Calculated properties

| Compound | Symmetry | Theory | Remark | Result |
|---|---|---|---|---|
| Pd-Ni-Cd compound PdNi2Cd3 | P4/mmm, tetragonal | GGA-PBEsol | - | unit cell volume (Z = 1) 90.49 Å³ |
| Sn4PbSiN2 | P2/m | GGA-PBEsol | - | unit cell volume (Z = 1) 155.7 Å³ |
| anhydrite (CaSO4) | Cmcm, orthorhombic | LDA | - | unit cell volume (24 atoms) 292.7 Å³; volume per atom 12.20 Å³ |
| body-centered cubic As | - | r²SCAN | - | unit cell volume (2 atoms) 37.58 Å³ |
| lithium copper indium telluride (LiCuIn2Te4) | I-4, tetragonal | HSE | - | unit cell volume (Z = 2) 507.2 Å³ |
| Li-Ag-Sn compound Li2AgSn | F-43m, cubic | r²SCAN | - | unit cell volume (Z = 4) 280.0 Å³ |
| Ti-Ga compound TiGa2 | P6/mmm, hexagonal | PET-OMat-S (machine-learned potential) | - | unit cell volume 47.93 Å³; number of atoms in the cell 3 |
| zinc cadmium indium sulfide (Zn3Cd2In2S8) | F222, orthorhombic | BEEF-vdW | - | unit cell volume (60 atoms) 1455 Å³ |
| NbCoNiCu | Pmmm | r²SCAN | - | unit cell volume (Z = 1) 49.36 Å³ |
| Sn2Pb2Se3S | I4/mmm, tetragonal | r²SCAN | - | unit cell volume 443.9 Å³; number of formula units Z 2 |
| lead lutetium copper selenide (PbLuCuSe3) | Cmcm, orthorhombic | HSE | - | unit cell volume 568.8 Å³; number of atoms in the cell 24; volume per atom 23.70 Å³ |
| Fe2Cu3Ge | P63/mmc | SevenNet-l3i5 (machine-learned potential) | - | unit cell volume 156.0 Å³; number of atoms in the cell 12; volume per atom 13.00 Å³ |
| Er-Ni-Bi compound Er3Ni2Bi3 | Imm2, orthorhombic | r²SCAN | - | unit cell volume 385.8 Å³; number of formula units Z 2 |
| Cu2CdSnS4 | P1 | r²SCAN | - | unit cell volume (Z = 2) 342.3 Å³ |
| LiBa2CuH6 | Fm-3m | HSE | - | unit cell volume (Z = 4) 497.2 Å³ |
| V-Cr compound V4Cr5 | I4/mmm, tetragonal | r²SCAN | - | unit cell volume (18 atoms) 217.2 Å³ |
| CmHf2Ta2C5 | C2/m, monoclinic | r²SCAN | - | unit cell volume 251.0 Å³; number of atoms in the cell 20 |
| Mo-Rh-Ni compound Mo6RhNi | Pm-3, cubic | r²SCAN | - | unit cell volume (8 atoms) 118.3 Å³; volume per atom 14.78 Å³ |
| inverse Heusler Mn2CoGe | F-43m | GGA-PBE | doubtful | unit cell volume (16 atoms) 188.5 Å³ |
| fcc Ca | - | GGA-PBE | - | unit cell volume (4 atoms) 163.5 Å³ |
| 2H-AlCuO2 | P63/mmc, hexagonal | r²SCAN+U | - | unit cell volume 79.44 Å³; number of formula units Z 2 |
| cesium gallium telluride (Cs27Ga11Te10) | P3, trigonal | r²SCAN | - | unit cell volume 2300 Å³; number of formula units Z 1 |
| barium silicide (BaSi) | Cmcm, orthorhombic | PET-OMAD-S (machine-learned potential) | - | unit cell volume 241.8 Å³; number of atoms in the cell 8; volume per atom 30.23 Å³ |
| Ta-Cr compound TaCr2 | P63/mmc, hexagonal | PET-OMat-S (machine-learned potential) | - | unit cell volume (12 atoms) 166.6 Å³ |
| HfZr5CN5 | P3m1, trigonal | GGA-PBEsol | - | unit cell volume 142.7 Å³; number of atoms in the cell 12; volume per atom 11.89 Å³ |
| Ru3Rh | Pm-3m | GGA-PBEsol | - | unit cell volume 53.50 Å³; number of atoms in the cell 4; volume per atom 13.38 Å³ |
| 3R-CaSi2 | R-3m, rhombohedral | MACE-MPA-0 (machine-learned potential) | - | unit cell volume (hexagonal axes, 9 atoms) 197.9 Å³ |
| magnesium sulfide (MgS3) | Pmm2, orthorhombic | GGA-PBEsol | doubtful: the k-mesh, or the interpolation on it, may be too coarse | unit cell volume 72.50 Å³; number of atoms in the cell 4 |
| InGa2Te3 | C2/m | r²SCAN+D3(BJ) | - | unit cell volume 773.9 Å³; number of atoms in the cell 24 |
| TiTa2 | I4/mmm | CHGNet 0.3.0 (machine-learned potential) | - | unit cell volume 107.2 Å³; number of formula units Z 2 |
| Ru-Pt-Cu-Al compound Ru2PtCuAl2 | P4/mmm, tetragonal | GGA-PBEsol | - | unit cell volume (Z = 1) 79.59 Å³ |
| Np-Os-Pt compound NpOsPt | Cm, monoclinic | GGA-PBE | - | unit cell volume (36 atoms) 662.4 Å³ |